Crystal & Space group & Functional & Cell volume (60 atoms) [Å³] & Volume per atom [Å³] \\
\hline
Y6Bi17FeO36 & P1 & r2SCAN & 1025 & 17.09 \\